{"compound": "tetragonal Cr₂YSi₂", "space_group": "I4/mmm", "method": "r2SCAN", "D_calc [g/cc]": 4.88, "energy above the lowest-energy combination of other phases [meV/atom]": -98, "atomisation energy per atom [eV/atom]": 4.65, "density of states at the Fermi level [per eV per atom]": 0.43}
{"compound": "rhombohedral Fe₂MnNi₃O₈", "space_group": "R3̄m", "method": "r2SCAN+U", "D_calc [g/cc]": 5.48, "energy above the lowest-energy combination of other phases [meV/atom]": 1}
{"compound": "tetragonal ReTi₂", "space_group": "I4/mmm", "method": "r2SCAN", "D_calc [g/cc]": 9.73, "atomisation energy per atom [eV/atom]": 5.96}
{"compound": "PbTh2ON", "space_group": "I-4m2", "method": "r2SCAN", "D_calc [g/cc]": 10.49, "energy above the lowest-energy combination of other phases [meV/atom]": -74, "atomisation energy per atom [eV/atom]": 6.68, "density of states at the Fermi level [per eV per atom]": 0.18}